Simulation summary

formula & space group & case & method & Hill-averaged shear modulus GH [GPa] & Young's modulus (Voigt–Reuss–Hill average) [GPa] & Poisson's ratio from the Hill-averaged bulk and shear moduli & longitudinal sound velocity vl (polycrystalline) [km/s] & shear sound speed (polycrystalline) [km/s] & Debye temperature from elastic constants [K] \\
\hline
CaAuO2 & Cmmm & on the lattice of SrAuO2 & SevenNet-0 (machine-learned potential) & 26.79 & 70.11 & 0.308 & 3.755 & 1.976 & 259.6 \\